r²SCAN gives GaBaSiH (P3m1, No. 156) a calculated band gap of 0.77 eV.
HSE gives Tl3Bi2TiTe6 (C2/m) a calculated band gap of 0.82 eV.
PBEsol+D3(BJ) gives Mg6Te5Se (C2/m) (+2.4% shear strain between [001] and [010]) a calculated band gap of 0.39 eV.
HSE gives a disordered solid solution of LaLu0.5Rh0.5O3 (Pnma, No. 62) a calculated band gap of 2.73 eV.
HSE gives LiCa2AuN2 (P42/mnm) a calculated band gap of 1.75 eV.
GGA-PBEsol predicts that a (100)-oriented surface of Pd4Au4Ag intermetallic (I4/mmm, No. 139) (16.9 Å film) has a calculated band gap of 0.00 eV.
r²SCAN+rVV10 gives Mo4ZnInC2 (P-6m2) a calculated band gap of 0.00 eV.
r²SCAN gives LiTaO2 (R3m) a calculated band gap of 2.14 eV.
GGA-PBEsol gives the (100) surface of YSc2ZrSb2 (I4mm) (4.2 Å film) a calculated band gap of 0.00 eV.
rSCAN predicts that scheelite-type MoBaO4 (+3% biaxial strain in the (001) plane, other dimensions held) has a calculated band gap of 4.55 eV. When unstrained MoBaO4 (scheelite, I41/a) is measured, the optical gap is 4.3 eV (powder, solid-state synthesis at 900 C, crystallite size 154 nm, UV-Vis absorption).
GW (G0W0@r²SCAN) gives hedenbergite (FeCaSi2O6) a calculated band gap of 3.12 eV.
AM05 predicts that strontium calcium oxide (SrCaO2) (P4/mmm, No. 123) has a calculated band gap of 3.26 eV.
r²SCAN+D3(BJ)-ATM predicts that a (100)-oriented surface of rubidium iridium oxide (Rb4IrO4) (I4/m, No. 87) (12.2 Å film) (remark: not the ground state) has a calculated band gap of 0.33 eV.
r²SCAN+U predicts that bismuth nickel tin oxide (BiNi2SnO6) (R3, No. 146) has a calculated band gap of 0.16 eV.
PBEsol+DMFT gives barium cobalt copper oxide (Ba4CoCuO6) (C2/m, No. 12) a calculated band gap of 1.45 eV.
r²SCAN+rVV10 predicts that Ce3Au3Bi4 intermetallic (I-43d, No. 220) has a calculated band gap of 0.47 eV.